Computed values

orthorhombic calcium rhodium boride Ca₂Rh₅B₄ (Fmmm, #69)
functional: DFT (r2SCAN)
isochoric heat capacity (50 K): 42 J/(mol K)
isochoric heat capacity (100 K): 114 J/(mol K)
isochoric heat capacity (200 K): 192 J/(mol K)
isochoric heat capacity (298 K): 228 J/(mol K)
isochoric heat capacity (600 K): 261 J/(mol K)
isochoric heat capacity (1000 K): 270 J/(mol K)

tetragonal NiGa₂ intermetallic (I4/mmm, #139)
functional: DFT (r2SCAN)
energy above hull: 30 meV/atom
cohesive energy: 3.78 eV/atom
states at Fermi level: 0.36 per eV per atom
unenhanced Sommerfeld coefficient: 2.52 mJ/(mol K²)
density: 7.40 g/cm³

monoclinic Y₃NiPd₂ intermetallic (P2₁/m, #11)
functional: DFT (r2SCAN)
energy above hull: 16 meV/atom
cohesive energy: 4.93 eV/atom
states at Fermi level: 0.68 per eV per atom
unenhanced Sommerfeld coefficient: 9.60 mJ/(mol K²)
density: 6.91 g/cm³

orthorhombic Er₂Ni₂Pb intermetallic (Cmmm, #65)
functional: DFT (r2SCAN)
remark: 4f levels left out
energy above hull: 0.0 meV/atom
states at Fermi level: 0.57 per eV per atom
unenhanced Sommerfeld coefficient: 6.75 mJ/(mol K²)
density: 10.92 g/cm³
formation energy with spin-orbit coupling: -0.567 eV/atom